Formula & Symmetry & Case & experiment & Theory & Remark & Result \\
\hline
Sc6CoP2 & P-62m & - & - & r²SCAN & - & interband ε2 (0.5 eV) 42; interband ε2 (0.75 eV) 33; interband ε2 (1 eV) 23; interband ε2 (1.25 eV) 23; interband ε2 (1.5 eV) 21; interband ε2 (2 eV) 16 \\
monoclinic BiTi$_{2}$Se$_{6}$ & C2/m & - & - & r2SCAN+rVV10 & - & volume 24.7 Å³ per atom \\
orthorhombic W$_{2}$Si & Fddd & - & - & r²SCAN & - & nearest neighbours (Si–Si) 2.44 Å; nearest neighbours (W–Si) 2.53 Å \\
monoclinic C$_{5}$H$_{3}$BrOS & P2$_{1}$/c & - & - & r2SCAN+rVV10 & - & hole mass (along b) 2.3 m_e; hole mass (along a) 2.9 m_e; hole mass (along c) 43 m_e \\
rhombohedral Ba$_{2}$Mg$_{16}$Ga & R3m & - & - & r²SCAN & - & resistivity times mean free path along worst axis 30.9 ×10⁻¹⁶ Ω m² \\
Y3Ir5B2 & P4/mbm & - & - & r²SCAN & - & field gradient Vzz (B) 0.31 ×10²¹ V/m²; quadrupole coupling size (B) 0.308 MHz \\
rhombohedral BaSr$_{2}$Mg$_{2}$In$_{2}$ & R$\bar{3}$m & - & - & r²SCAN & - & permittivity at 633 nm (ε1) -1.2; permittivity at 633 nm (ε2) 18 \\
monoclinic Hf$_{4}$Ni$_{3}$Ir & Pm & - & - & r²SCAN & - & electrons per atom (filled shells, Hf 5d) 3.1; band centre from the Fermi level (filled shells, Hf 5d) -2.64 eV; electrons per atom (filled shells, Ni 3d) 8.8; band centre from the Fermi level (filled shells, Ni 3d) -2.32 eV; electrons per atom (filled shells, Ir 5d) 8.0; band centre from the Fermi level (filled shells, Ir 5d) -3.54 eV \\
monoclinic VPd$_{2}$Cu$_{2}$ & C2/m & - & - & r²SCAN & - & elastic constant (C46) 6.2 GPa \\
monoclinic In$_{4}$AlN$_{3}$Sb$_{2}$ & Cm & - & - & PBEsol & - & volume 20.7 Å³ per atom \\
tetragonal NbRhPdPt & I$\bar{4}$m2 & - & - & r²SCAN & - & field gradient Vzz (Nb) -4.56 ×10²¹ V/m²; field gradient's asymmetry (Nb) 0.00; quadrupole coupling size (Nb) 35.3 MHz; highest NQR line (Nb) 5.88 MHz; field gradient Vzz (Rh) 2.20 ×10²¹ V/m²; field gradient's asymmetry (Rh) 0.00 \\
orthorhombic RbLiHfS$_{3}$ & Cmcm & vacant Rb site & - & DD-RSH-CAM & further charges may be stable & transition level above valence band (0/-1) 0.39 eV; transition level below conduction band (0/-1) 2.74 eV \\
hexagonal Hf$_{4}$SnC$_{2}$Bi & P$\bar{6}$m2 & - & - & r²SCAN & - & band centre from the Fermi level (filled shells, C 2p) -4.01 eV; electrons per atom (filled shells, Bi 6s) 1.7; band centre from the Fermi level (filled shells, Bi 6s) -11.92 eV; electrons per atom (filled shells, Bi 6p) 3.4; band centre from the Fermi level (filled shells, Bi 6p) -3.90 eV \\
BaGe2As2 & P42mc & Si on As's site, in the growth that favours it most & - & r2SCAN+rVV10 with HSE06 band edges & - & formation energy with Fermi level in mid gap 1.34 eV \\
triclinic Au$_{8}$In$_{2}$Bi & P$\bar{1}$ & - & - & r²SCAN & - & interband ε2 (3 eV) 9.1; interband ε2 (5 eV) 4.9 \\
monoclinic Lu$_{2}$Cr$_{2}$C$_{3}$ & C2/m & +0.8% (100) biaxial strain & - & r²SCAN & - & lattice constant a 10.37 Å; lattice constant b 3.296 Å; lattice constant c 5.480 Å; density 9.081 g/cm³; mean distance to the nearest neighbour 2.050 Å; shortest distance from Lu to its first shell of neighbours 2.380 Å \\
cubic CuNi$_{5}$Se$_{8}$ & F$\bar{4}$3m & - & - & r²SCAN & - & field gradient Vzz (Cu) 0.00 ×10²¹ V/m² \\
orthorhombic SmPdGa & Pnma & - & - & r²SCAN & - & electrons per atom (filled shells, Sm 5d) 2.1; band centre from the Fermi level (filled shells, Sm 5d) -2.43 eV; electrons per atom (filled shells, Pd 4d) 9.2; band centre from the Fermi level (filled shells, Pd 4d) -3.52 eV; electrons per atom (filled shells, Ga 4s) 1.2; band centre from the Fermi level (filled shells, Ga 4s) -6.55 eV \\
La2AuZn2 & C2/m & - & - & r²SCAN & - & absorption of a small sphere in water (400 to 700 nm) 25 μm²/μm³; absorption of a small sphere in water (700 to 1350 nm) 4.9 μm²/μm³ \\
triclinic RuW$_{2}$Se$_{4}$ & P$\bar{1}$ & - & - & r²SCAN & - & field gradient Vzz (Ru) -3.41 ×10²¹ V/m²; field gradient's asymmetry (Ru) 0.79; quadrupole coupling size (Ru) 37.9 MHz; highest NQR line (Ru) 10.4 MHz \\
orthorhombic Zn$_{3}$S$_{2}$Se & Immm & - & - & PBEsol & - & density of states within about 0.2 eV of the Fermi level 0.206 states/eV per atom \\
monoclinic La$_{3}$AsO$_{3}$ & C2/m & absolute temperature 600 K & - & r²SCAN & - & lattice thermal conductivity (a) 1.2 W/(m K); lattice thermal conductivity (b) 2.1 W/(m K); lattice thermal conductivity (c) 1.1 W/(m K) \\
hexagonal MoAs$_{2}$ & P6$_{3}$/mmc & - & MoAs2 (C2/m): band gap 0 eV (a metal, no gap) & HSE06 & - & calculated band gap 0.00 eV \\
orthorhombic SrSnO$_{2}$ & Pmmn & - & - & r2SCAN+rVV10 & - & density 4.82 g/cm³; energy above competing phases 187 meV/atom; cohesive energy 4.97 eV/atom \\
Ag2Al2Te3Se & C2 & Se vacancy & - & r2SCAN+rVV10 with HSE06 band edges & - & unpaired electrons (charge +2) 0.00; unpaired electrons (charge 0) 0.00; unpaired electrons (charge -1) 1; unpaired electrons (charge -2) 0.00 \\
orthorhombic ordered Ta$_{0.5}$Nb$_{0.5}$As & Imm2 & +2.4% (001) biaxial strain & - & PET-OMat-S (machine-learned potential) & without LO-TO splitting & highest zone-center phonon frequency 254 cm⁻¹ \\
orthorhombic TiOI & Pmmn & - & - & r2SCAN+U+rVV10 & - & other spins edge below the valence band top 0.32 eV; other spins edge above the conduction band bottom 0.70 eV \\
monoclinic Y$_{6}$Co$_{2}$Ir & C2/m & - & - & r²SCAN & - & states at Fermi level with spin-orbit coupling 0.63 per eV per atom; cohesive energy with spin-orbit coupling 4.71 eV/atom \\
rhombohedral Ca$_{3}$Sc$_{2}$S$_{5}$ & R$\bar{3}$m & - & - & r2SCAN, from the optical spectrum & - & plasma energy of the free electrons 3.43 eV \\
cubic La$_{3}$Mg & Pm$\bar{3}$m & - & - & r²SCAN & - & mean interband ε2 from 800 to 2500 nm 42 \\
YScPt4Si2 & Amm2 & - & - & r²SCAN & - & elastic constant (C11) 381 GPa; elastic constant (C12) 141 GPa; elastic constant (C13) 80.2 GPa; elastic constant (C22) 231 GPa; elastic constant (C23) 147 GPa; elastic constant (C33) 258 GPa \\
monoclinic C$_{3}$H$_{2}$Cl$_{3}$N$_{3}$ & P2$_{1}$/c & - & - & HSE06 & - & calculated band gap 4.65 eV \\